Computed values

Crystal; Space group; Theory; Result
trigonal Al2Ir3Mn; P-3m1; DFT-r2SCAN; magnetic moment per formula unit 0.00 μB
Sr4VSb3O14; Pmc21; r2SCAN+U; net magnetic moment 0.00 μB per formula unit